Crystal & Symmetry & Functional & Remark & Result \\
\hline
ZrNb$_2$C$_2$ & No. 71 & DFT (r2SCAN) & - & volume of the conventional unit cell (10 atoms) 141.6 Å³ \\
Mg$_2$CdZnS$_4$ & No. 6 & DFT (PBEsol) & - & unit cell volume (8 atoms) 177.6 Å³ \\
NbRh$_2$Al & No. 123 & OFR2 & - & volume of the conventional unit cell 57.12 Å³; number of formula units Z 1; volume per atom 14.28 Å³ \\
Cu2MgSe2 & P-3m1 & HSEsol & - & unit-cell volume 87.15 Å³; number of formula units Z 1 \\
Rb$_3$Cr$_3$Se$_2$S$_4$ & No. 1 & HISS & - & cell volume (12 atoms) 270.3 Å³; volume per atom 22.53 Å³ \\
Zn$_2$SnGePAs$_3$ & No. 1 & r²SCANh & - & volume of the unit cell 184.7 Å³; number of formula units Z 1 \\
CuHS & No. 29 & r²SCAN+D4 & - & cell volume (Z = 4) 179.3 Å³; volume per atom 14.94 Å³ \\
RaLa$_4$Si$_3$O$_{13}$ & No. 173 & DFT (r2SCAN) & - & unit cell volume (Z = 2) 616.6 Å³ \\
Ti$_3$Nb$_2$Si$_3$C & No. 193 & DFT (r2SCAN) & - & unit-cell volume 257.0 Å³; number of atoms in the cell 18 \\
RbKSe$_3$ & No. 36 & MACE-MPA-0 (machine-learned potential) & - & unit-cell volume 695.1 Å³; number of atoms in the cell 20 \\
Ag$_8$Au$_2$Sn$_2$BiSb$_3$ & No. 42 & DFT (r2SCAN) & - & unit cell volume (64 atoms) 1341 Å³ \\
K$_3$CoO$_2$ & No. 136 & DFT (PBE) & - & volume of the conventional unit cell (12 atoms) 268.2 Å³ \\
InCrCl3 & C2/c & r²SCAN+U & - & unit cell volume 500.0 Å³; number of formula units Z 4 \\
ZrTaNb4N6 & P3m1 & PET-OMat-S (machine-learned potential) & - & unit cell volume 134.6 Å³; number of formula units Z 1 \\
N & No. 136 & MACE-MPA-0+D3(BJ) (machine-learned potential) & doubtful: it relaxed to a cell whose proportions differ from the given one's by over 8% & unit-cell volume (4 atoms) 96.61 Å³ \\
AlPSe$_2$S$_2$ & No. 5 & r²SCAN+rVV10 & - & volume of the unit cell 315.8 Å³; number of formula units Z 2; volume per atom 26.32 Å³ \\
cubic CoSe2 & Pa-3 & r²SCANh & - & unit cell volume (Z = 4) 207.2 Å³ \\
B2 PdAl & No. 221 & AM05 & - & unit cell volume 28.13 Å³; number of formula units Z 1 \\
Hf$_2$O$_3$Se & No. 14 & r²SCAN+rVV10 & - & unit cell volume (Z = 4) 313.9 Å³ \\
Zr$_3$TiO$_8$ & No. 206 & hybrid DFT (HSE06) & - & unit-cell volume 1040 Å³; number of formula units Z 8 \\
Mn$_2$FeGa$_2$Al & No. 65 & DFT (r2SCAN) & - & unit-cell volume (12 atoms) 163.3 Å³ \\
Co$_2$Al$_3$ & No. 164 & DFT (PBEsol) & - & cell volume V (Z = 1) 66.55 Å³; volume per atom 13.31 Å³ \\
CdHgSSe & No. 156 & WC & - & conventional cell volume 106.9 Å³; number of atoms in the cell 4 \\
MnFe$_2$Ni$_3$ & No. 12 & MACE-MPA-0 (machine-learned potential) & - & volume of the conventional unit cell (Z = 2) 137.3 Å³; volume per atom 11.44 Å³ \\